First-principles data

Crystal; Space group; Theory; Remark; Result
Ra3Sc2AmO9; P-3m1; r2SCAN; -; "electron DOS mass m_de 3.3 m_e; conduction-band effective DOS at 300 K 1.5e+20 cm⁻³; gap to the next-higher conduction band in the same spin channel 0.93 eV; absolute energy difference between the majority- and minority-spin conduction band edges 1.53 eV; effective mass (holes) 2.9 m_e; hole density-of-states effective mass 1.8 m_e"
CuTa₂Se₅; Cmcm; r2SCAN+rVV10; -; density of states at the Fermi level with spin-orbit coupling 0.47 per eV per atom
Os(0001)/calcite-type MgCO₃(101̄4); -; r2SCAN+rVV10 with HSE06 band edges; -; electron injection barrier 2.82 eV
ZnSiAsP; Cc; r2SCAN; signs depend on the cell's orientation; "EO coefficient r23 -2.33 pm/V; EO coefficient r13 2.33 pm/V; EO coefficient r42 -2.30 pm/V; EO coefficient r51 2.29 pm/V; EO coefficient r11 -0.41 pm/V; EO coefficient r21 0.18 pm/V"